crystal; symmetry; system; functional; remark; lowest ω_opt(Γ) (< 0 if imaginary) [cm-1]
Ba2F2OSe2V2; I4/mmm; +1.5% [100] uniaxial strain, lateral dimensions fixed; r²SCAN; not the ground state; 68.23